## baddeleyite (ZrO2), nearest-neighbor Nb_Zr–V_Zr pair
PBE0 results
trap level Et − Ev (3-/4-): 5.03 eV

## Au2CrO2 in P-3m1, +1% biaxial strain in the (0001) plane, other dimensions held
DFT (LDA) results
remark: doubtful: the k-mesh, or the interpolation on it, may be too coarse
net magnetization: 0.54 μB per atom

## SrLu2H8 in P4/mmm
SOGGA results
cell volume per atom: 13.2 Å³ per atom

## LiSr2Pt4Ge3 in P-4m2
DFT-r2SCAN results
Pt 5d PDOS per atom integrated over occupied states: 9.2
Pt 5d-band center vs. EF (occupied states): -3.54 eV
Ge 4s PDOS per atom integrated over occupied states: 1.6
Ge 4s-band center vs. EF (occupied states): -9.10 eV
Ge 4p PDOS per atom integrated over occupied states: 3.1
Ge 4p-band center vs. EF (occupied states): -3.65 eV